Simulation summary

At the r2SCAN meta-GGA level, Sn2Ti3O10 (space group Cmm2) shows a switching barrier upper bound of 343 meV/atom and a non-polar reference's energy above the crystal of 317 meV/atom.

At the r2SCAN meta-GGA level, GeSiON2 (space group P2_1) shows a switching barrier upper bound of 323 meV/atom, an ideal switching field upper bound of 246 MV/cm and a non-polar reference's energy above the crystal of 323 meV/atom.

According to r2SCAN meta-GGA, Ag3HfF7 (space group Cm) has a switching barrier upper bound of 103 meV/atom, a polar well depth upper bound of 73.8 meV/atom, an ideal switching field upper bound of 121 MV/cm and a non-polar reference's energy above the crystal of 95.0 meV/atom.

According to r2SCAN meta-GGA, BaGaAlO4 (space group C2) has a switching barrier upper bound of 239 meV/atom, a polar well depth upper bound of 142 meV/atom, an ideal switching field upper bound of 402 MV/cm and a non-polar reference's energy above the crystal of 142 meV/atom.

At the r2SCAN+U level, VCaSi2O7 (space group C2) shows a switching barrier upper bound of 555 meV/atom.